First-principles data

Be<sub>3</sub>Mg<sub>3</sub>Se<sub>4</sub>Te<sub>2</sub> (#156); r2SCANh; calculated minimum vertical band gap 2.369 eV
Rh3PdAl4 (P4/mmm); r²SCAN; ε′(633 nm) -4.0; Im(ε) at 633 nm 11
Pt<sub>4</sub>Ti<sub>2</sub>Zn<sub>3</sub> (#12); r²SCAN; shortest Zn–Zn distance 2.52 Å; closest Pt–Zn contact distance 2.63 Å; closest Ti–Pt contact distance 2.66 Å
La<sub>2</sub>MnO<sub>6</sub>V (#14); r2SCAN+U; volume dependence of the magnetic moment, ∂ln m/∂ln V 0.06; bulk modulus (K) 152 GPa